Simulation summary

YPt4In6 [I-42m] was studied in r2SCAN meta-GGA, where its shortest Pt–In bond length equals 2.64 Å and its shortest Y–Pt bond length equals 3.18 Å.
Within r2SCAN meta-GGA, PbHfS3 [Pnma] is found to have a shortest Hf–S bond length of 2.50 Å and a shortest Pb–S bond length of 2.72 Å.
Within r²SCAN+rVV10, Cs2ZnSiSe4 [Fddd] is found to have a shortest Si–Se bond length of 2.28 Å, a shortest Zn–Se bond length of 2.45 Å and a shortest Cs–Se bond length of 3.65 Å.
K2OsBr2Cl4 [C2/m] was studied in r²SCAN+rVV10, where its shortest Os–Cl bond length equals 2.32 Å, its shortest Os–Br bond length equals 2.51 Å and its shortest K–Cl bond length equals 3.26 Å.
CuPdSe [C2/m] was studied in r2SCAN meta-GGA, where its shortest Cu–Se bond length equals 2.47 Å and its shortest Pd–Se bond length equals 2.56 Å.
Within r²SCAN+U, Cu3TaNbO8 [P1] is found to have a shortest Nb–O bond length of 1.85 Å, a shortest Ta–O bond length of 1.86 Å and a shortest Cu–O bond length of 1.92 Å.
La3NiN [Pnma] was studied in r2SCAN meta-GGA, where its shortest La–N bond length equals 2.55 Å and its shortest La–Ni bond length equals 2.78 Å.
Within r²SCAN+rVV10, MnAl2Te4 [Fd-3m] is found to have a shortest Mn–Te bond length of 2.70 Å and a shortest Al–Te bond length of 2.80 Å.
Pd3Ge [Pm-3m] was studied in r2SCAN meta-GGA, where its shortest Pd–Ge bond length equals 2.75 Å and its first-neighbor distance r(Pd–Pd) equals 2.75 Å.
SrPt4Zn8 [I4/mmm] was studied in r2SCAN meta-GGA, where its shortest Pt–Zn bond length equals 2.59 Å, its first-neighbor distance r(Zn–Zn) equals 2.66 Å and its shortest Sr–Zn bond length equals 3.06 Å.
K2CuAl3F12 [R-3m] was studied in r2SCAN meta-GGA, where its shortest Al–F bond length equals 1.76 Å, its shortest Cu–F bond length equals 2.27 Å and its shortest K–F bond length equals 2.66 Å.
TbNiSn [Pnma] was studied in r2SCAN meta-GGA, where its shortest Ni–Sn bond length equals 2.59 Å and its shortest Tb–Ni bond length equals 3.00 Å.
Within r2SCAN meta-GGA, Ca2GdBiO6 [R3] is found to have a shortest Bi–O bond length of 2.10 Å, a shortest Gd–O bond length of 2.23 Å and a shortest Ca–O bond length of 2.31 Å.
LaAu3Al4 [P4/mmm] was studied in r2SCAN meta-GGA, where its shortest Au–Al bond length equals 2.59 Å and its shortest La–Au bond length equals 3.34 Å.
Within r2SCAN meta-GGA, Sc4Zr3O12 [P-1] is found to have a shortest Sc–O bond length of 2.05 Å and a shortest Zr–O bond length of 2.05 Å.
Within r2SCAN meta-GGA, BaErAgS3 [C2/m] is found to have a shortest Ag–S bond length of 2.57 Å, a shortest Er–S bond length of 2.73 Å and a shortest Ba–S bond length of 3.07 Å.
HfGaSi [Cmcm] was studied in r2SCAN meta-GGA, where its first-neighbor distance r(Si–Si) equals 2.50 Å, its first-neighbor distance r(Ga–Ga) equals 2.64 Å and its shortest Hf–Si bond length equals 2.70 Å.
Within r²SCAN+rVV10, Na2Sc2ThTe6 [C2/m] is found to have a shortest Sc–Te bond length of 2.95 Å, a shortest Th–Te bond length of 3.11 Å and a shortest Na–Te bond length of 3.16 Å.
Ga2Ti5N3 [R-3m] was studied in r2SCAN meta-GGA, where its shortest Ti–N bond length equals 2.06 Å and its shortest Ga–Ti bond length equals 2.76 Å.
Within r2SCAN meta-GGA, Ca3MgIn4 [P4/mmm] is found to have a shortest Mg–In bond length of 3.10 Å and a shortest Ca–In bond length of 3.27 Å.
CaNi3ZnAl [P2/m] was studied in r2SCAN meta-GGA, where its first-neighbor distance r(Ni–Ni) equals 2.42 Å, its shortest Ni–Al bond length equals 2.44 Å, its shortest Ni–Zn bond length equals 2.53 Å and its shortest Ca–Ni bond length equals 2.92 Å.
CeEuCoH6 [F-43m] was studied in r2SCAN meta-GGA, where its shortest Co–H bond length equals 1.69 Å, its shortest Ce–H bond length equals 2.56 Å and its shortest Eu–H bond length equals 2.56 Å.
K2PtAs2Se6 [P-3] was studied in r²SCAN+rVV10, where its shortest As–Se bond length equals 2.41 Å, its shortest Pt–Se bond length equals 2.52 Å and its shortest K–As bond length equals 3.29 Å.
C14H28Li4O20 [P-1] was studied in r²SCAN+rVV10, where its shortest H–O bond length equals 0.98 Å, its shortest H–C bond length equals 1.08 Å, its shortest C–O bond length equals 1.26 Å, its first-neighbor distance r(C–C) equals 1.38 Å and its shortest Li–O bond length equals 1.93 Å.
Within r²SCAN+rVV10, Rb3Nd2SmTe6 [C2/m] is found to have a shortest Sm–Te bond length of 3.16 Å, a shortest Nd–Te bond length of 3.19 Å and a shortest Rb–Te bond length of 3.62 Å.
Ta5Sn2Si [I4/mcm] was studied in r2SCAN meta-GGA, where its first-neighbor distance r(Si–Si) equals 2.57 Å, its first-neighbor distance r(Ta–Ta) equals 2.57 Å, its shortest Ta–Si bond length equals 2.68 Å and its shortest Ta–Sn bond length equals 2.79 Å.
Within r2SCAN meta-GGA, Ag8TeCl6 [R-3] is found to have a shortest Ag–Cl bond length of 2.61 Å and a shortest Ag–Te bond length of 2.84 Å.
Sr2Ga7Sn [P-4m2] was studied in r2SCAN meta-GGA, where its first-neighbor distance r(Ga–Ga) equals 2.50 Å, its shortest Ga–Sn bond length equals 2.74 Å and its shortest Sr–Ga bond length equals 3.42 Å.
Au2Ge2Bi [I4/mmm] was studied in r2SCAN meta-GGA, where its shortest Au–Ge bond length equals 2.69 Å and its shortest Au–Bi bond length equals 3.25 Å.
Within r²SCAN+rVV10, K2GeBr4 [Fdd2] is found to have a shortest Ge–Br bond length of 2.50 Å and a shortest K–Br bond length of 3.21 Å.
Within r2SCAN meta-GGA, LaYNi2 [Amm2] is found to have a first-neighbor distance r(Ni–Ni) of 2.64 Å, a shortest Y–Ni bond length of 2.83 Å and a shortest La–Ni bond length of 2.90 Å.
Within r2SCAN meta-GGA, Ba2Ca2Mg [I4/mmm] is found to have a shortest Ba–Mg bond length of 3.75 Å and a first-neighbor distance r(Ca–Ca) of 3.85 Å.